First-principles data

SrAgCuGe<sub>2</sub> (space group #119)
functional: GGA-PBEsol
c<sub>33</sub>: 134.2 GPa
c<sub>44</sub>: 42.85 GPa
directionally averaged bare plasma frequency: 5.686 eV
unscreened plasma energy in the basal plane: 5.074 eV
c-axis unscreened plasma energy: 6.747 eV
direction-averaged ρλ: 13.62 10⁻¹⁶ Ω m²

ordered Rb<sub>0.8</sub>Li<sub>0.2</sub>I (space group #166)
functional: GGA-PBEsol
c<sub>33</sub>: 21.30 GPa
c<sub>44</sub>: 9.97 GPa
Poisson's ratio (Hill): 0.356
polycrystalline longitudinal elastic wave velocity v<sub>l</sub>: 2.182 km s⁻¹
shear sound speed (polycrystalline): 1.032 km s⁻¹
Debye temperature from elastic constants: 98.48 K